- TiNbCu2Si4 (space group P4mm): r2SCAN meta-GGA energy above hull 0.0 meV/atom, cohesive energy 5.15 eV/atom, states at Fermi level 0.18 per eV per atom, unenhanced Sommerfeld coefficient 3.44 mJ/(mol K²), density 5.73 g/cm³
- Sr₃Ag₂Sn (space group Cmmm, No. 65): r2SCAN meta-GGA energy above hull 98 meV/atom, cohesive energy 2.82 eV/atom, states at Fermi level 0.34 per eV per atom, unenhanced Sommerfeld coefficient 4.80 mJ/(mol K²), density 5.36 g/cm³, formation energy with spin-orbit coupling -0.421 eV/atom
- hexagonal nickel nitride (Ni3N): r2SCAN meta-GGA energy above hull 31 meV/atom, cohesive energy 4.66 eV/atom, states at Fermi level 0.53 per eV per atom, unenhanced Sommerfeld coefficient 4.96 mJ/(mol K²), density 8.22 g/cm³; vs expt.: Ni3N (hexagonal, P6322): density = 7.66 g/cm³
- Ba₄Sn₂F (space group I4/mmm, No. 139): r2SCAN meta-GGA energy above hull 83 meV/atom, cohesive energy 3.65 eV/atom, states at Fermi level 0.56 per eV per atom, unenhanced Sommerfeld coefficient 9.24 mJ/(mol K²), density 4.95 g/cm³, formation energy with spin-orbit coupling -1.433 eV/atom
- Ni2PdNpO8 (space group Cmmm): r2SCAN+U energy above hull 96 meV/atom, states at Fermi level 0.16 per eV per atom, unenhanced Sommerfeld coefficient 4.4 mJ/(mol K²), density 7.35 g/cm³, states at Fermi level with spin-orbit coupling 0.17 per eV per atom
- Y₁₁Co₄Al₉ (space group Cmmm, No. 65): r2SCAN meta-GGA energy above hull 23 meV/atom, cohesive energy 4.40 eV/atom, states at Fermi level 0.50 per eV per atom, unenhanced Sommerfeld coefficient 28.6 mJ/(mol K²), density 4.65 g/cm³
- Mg₅In (space group Cmmm, No. 65): r2SCAN meta-GGA energy above hull 10 meV/atom, cohesive energy 1.89 eV/atom, states at Fermi level 0.39 per eV per atom, unenhanced Sommerfeld coefficient 5.52 mJ/(mol K²), density 2.92 g/cm³
- Ca₃NiSn₄ (space group Pmmn, No. 59): r2SCAN meta-GGA energy above hull 125 meV/atom, cohesive energy 3.48 eV/atom, states at Fermi level 0.52 per eV per atom, unenhanced Sommerfeld coefficient 9.76 mJ/(mol K²), density 5.19 g/cm³, formation energy with spin-orbit coupling -0.492 eV/atom
- ScAgSi (space group Pnma, No. 62): r2SCAN meta-GGA energy above hull 29 meV/atom, cohesive energy 4.41 eV/atom, states at Fermi level 0.12 per eV per atom, unenhanced Sommerfeld coefficient 0.87 mJ/(mol K²), density 5.66 g/cm³
- W2Ga2Al7 (space group C2/m): r2SCAN meta-GGA energy above hull 104 meV/atom, cohesive energy 4.31 eV/atom, states at Fermi level 0.28 per eV per atom, unenhanced Sommerfeld coefficient 7.4 mJ/(mol K²), density 6.56 g/cm³, formation energy with spin-orbit coupling -0.045 eV/atom
- Y₄CuPSe₂ (space group P2/m, No. 10): r2SCAN meta-GGA energy above hull 69 meV/atom, cohesive energy 5.14 eV/atom, states at Fermi level 0.54 per eV per atom, unenhanced Sommerfeld coefficient 10.16 mJ/(mol K²), density 5.36 g/cm³
- Ba3Mg2Au4In2 (space group P-3m1): r2SCAN meta-GGA energy above hull 103 meV/atom, cohesive energy 3.15 eV/atom, states at Fermi level 0.61 per eV per atom, unenhanced Sommerfeld coefficient 15.8 mJ/(mol K²), density 7.41 g/cm³, formation energy with spin-orbit coupling -0.612 eV/atom
- silver antimony selenide (AgSbSe2) (space group R3̄m, No. 166): r2SCAN meta-GGA energy above hull 31 meV/atom, cohesive energy 2.83 eV/atom, states at Fermi level 0.009 per eV per atom, unenhanced Sommerfeld coefficient 0.08 mJ/(mol K²), density 6.75 g/cm³, formation energy with spin-orbit coupling -0.203 eV/atom; vs expt.: density = 6.6 g/cm³ (rhombohedral); AgSbSe2 (Fm-3m): formation enthalpy = -91 kJ/mol (298 K, EMF)
- Hf₆MnIr₅ (space group Immm, No. 71): r2SCAN meta-GGA energy above hull 85 meV/atom, cohesive energy 7.25 eV/atom, states at Fermi level 0.68 per eV per atom, unenhanced Sommerfeld coefficient 19.3 mJ/(mol K²), density 16.78 g/cm³, formation energy with spin-orbit coupling -0.835 eV/atom
- Sc₄AuGeC (space group Cmcm, No. 63): r2SCAN meta-GGA energy above hull 81 meV/atom, cohesive energy 5.21 eV/atom, states at Fermi level 0.44 per eV per atom, unenhanced Sommerfeld coefficient 7.35 mJ/(mol K²), density 5.70 g/cm³, formation energy with spin-orbit coupling -0.788 eV/atom
- Sr₂Pd₃In₆ (space group P6̄2m, No. 189): r2SCAN meta-GGA energy above hull 61 meV/atom, cohesive energy 3.34 eV/atom, states at Fermi level 0.41 per eV per atom, unenhanced Sommerfeld coefficient 10.6 mJ/(mol K²), density 7.17 g/cm³